## Am4ZrO10 (R-3m)
r²SCAN results
energy above hull (E_hull): 32 meV/atom
crystal binding energy relative to isolated atoms: 6.07 eV/atom
D(E_F): 0.59 per eV per atom
band-structure Sommerfeld coefficient γ_band: 20.8 mJ/(mol K²)
density ρ: 10.76 g/cm^3
formation energy with SOC: -3.287 eV/atom

## La4Bi2PS (Imma)
r2SCAN+rVV10 results
energy above hull (E_hull): 63 meV/atom
crystal binding energy relative to isolated atoms: 5.27 eV/atom
D(E_F): 0.36 per eV per atom
band-structure Sommerfeld coefficient γ_band: 6.80 mJ/(mol K²)
density ρ: 6.92 g/cm^3
formation energy with SOC: -1.686 eV/atom